According to PBEsol, Li7Pt2 in P-31m, no. 162 has an atomic volume of 15.1 Å^3/atom. At the MACE-MPA-0 (machine-learned potential) level, RbKS in Pnma shows an atomic volume of 33.2 Å^3/atom.